First-principles data

tetragonal NH₄GaF₄ (I4/mcm)
functional: HSE06+D3
unit cell volume: 353.2 Å³
number of atoms in the cell: 40

triclinic Ni₅O₄(AsO₄)₂ (P-1)
functional: r²SCAN
unit cell volume (19 atoms): 201.4 Å³

hexagonal ordered PtNiGe₀.₅Si₀.₅ (P-6m2)
functional: GGA-PBE
volume of the conventional unit cell (6 atoms): 79.99 Å³
volume per atom: 13.33 Å³

MgZn2Se3 (Cm)
functional: GGA-PBEsol
cell volume: 566.1 Å³
number of formula units Z: 4
volume per atom: 23.59 Å³

cubic TiAuIn (F-43m)
functional: WC
volume of the conventional unit cell: 246.5 Å³
number of formula units Z: 4

Cr4V2Si5 (Ibam)
functional: GGA-PBE
conventional cell volume: 541.2 Å³
number of atoms in the cell: 44
volume per atom: 12.30 Å³

MgSc3Ag2 (P4/mmm)
functional: TPSS
cell volume (Z = 1): 125.2 Å³

orthorhombic CdSnO₃ (Pnma)
functional: SevenNet-l3i5 (machine-learned potential)
conventional cell volume (Z = 4): 253.9 Å³

HgCd3S2Te2 (P3m1)
functional: rev-vdW-DF2
unit-cell volume (16 atoms): 497.4 Å³

rhombohedral GaB₄N₄P (R3m)
functional: HSE06
unit cell volume (hexagonal axes): 240.8 Å³
number of formula units Z: 3

orthorhombic ScRhSiH (Pnma)
functional: r²SCAN
conventional cell volume (16 atoms): 195.7 Å³

hexagonal LaPd₅ (P6/mmm)
functional: LAK
unit cell volume (Z = 1): 119.9 Å³

tetragonal V₄Al₅ (I4/mmm)
functional: r²SCAN
volume of the unit cell (Z = 2): 256.1 Å³

PbSrHf2O6 (P4/mmm)
functional: SevenNet-l3i5+D3(BJ) (machine-learned potential)
unit cell volume (10 atoms): 140.5 Å³

hexagonal URhSn (P-62m)
functional: N12
volume of the unit cell: 185.7 Å³
number of formula units Z: 3
volume per atom: 20.64 Å³

rhombohedral Cd₂Hg₃Se₅ (R3m)
functional: r²SCAN
unit cell volume (hexagonal axes): 878.0 Å³
number of formula units Z: 3
volume per atom: 29.27 Å³